formula  symmetry  functional  result
RbK2Br3  P-3m1  r2SCAN+rVV10  unit-cell volume 219.7 Å³; number of atoms in the cell 6
AcAu₂In₂  I4/mmm  r²SCAN  volume of the unit cell 250.0 Å³; number of atoms in the cell 10
Ca2Ru4B2SnSi3  I4mm  r²SCAN  cell volume V 378.6 Å³; number of formula units Z 2
TaSbIF7  P21  r2SCAN+rVV10  conventional cell volume (20 atoms) 374.6 Å³; volume per atom 18.73 Å³
rhombohedral BaTiO₃  -  RPBE  unit cell volume (hexagonal axes) 211.2 Å³; number of formula units Z 3
BiHgS₂Br  C2/m  r²SCAN  unit-cell volume (20 atoms) 525.8 Å³
WPt₂Ni  P4/mmm  PET-OMat-S (machine-learned potential)  volume of the unit cell 58.15 Å³; number of atoms in the cell 4; volume per atom 14.54 Å³
YZrPb  P4/nmm  r²SCAN  unit cell volume (Z = 2) 161.5 Å³; volume per atom 26.92 Å³
γ-Mg₂SiO₄  -  r²SCAN  cell volume (Z = 8) 522.0 Å³
Ca₂Mg₂P₃  C2/m  r2SCAN+rVV10  unit cell volume (28 atoms) 604.5 Å³
rock salt MgS  -  GGA-PBE  conventional cell volume (8 atoms) 143.0 Å³
K2TiMoO6  I4mm  r²SCAN  volume of the conventional unit cell 250.4 Å³; number of formula units Z 2
Na₂AuTl  P6₃/mmc  r²SCAN  volume of the unit cell (Z = 2) 197.1 Å³
Y₂S₃  Fddd  GGA-PBEsol  cell volume V (80 atoms) 2008 Å³
Cu₂Al₂Se₂TeS  P1  GGA-PBEsol  unit cell volume 173.8 Å³; number of atoms in the cell 8
InGaPAs  P3m1  GGA-PBE  unit cell volume (4 atoms) 100.5 Å³; volume per atom 25.12 Å³
NbMn₂P₁₂  C2/c  GGA-PBE  unit cell volume 898.2 Å³; number of formula units Z 4
NiCr2O4  Fd-3m  MS2  unit-cell volume 568.4 Å³; number of formula units Z 8; volume per atom 10.15 Å³
Ba₅In₃HfTa₃O₁₈  P2₁/m  r²SCAN  unit cell volume 853.2 Å³; number of formula units Z 2; volume per atom 14.22 Å³
ZnHfSb  P4/nmm  GGA-PBEsol  cell volume 122.7 Å³; number of formula units Z 2
WMoTeSe₃  Cm  HSE  cell volume 1161 Å³; number of formula units Z 8; volume per atom 24.18 Å³
CdB₂SiO₆  R3̄  optB86b-vdW  unit-cell volume (hexagonal axes) 277.7 Å³; number of formula units Z 3; volume per atom 9.257 Å³
ZnSnC₈O₈N₁₂H₂₀Cl₄  P1̄  HSE06+D3  unit cell volume 581.6 Å³; number of formula units Z 1
Ce₂BiON  I4̄m2  r²SCAN  volume of the conventional unit cell 213.2 Å³; number of atoms in the cell 10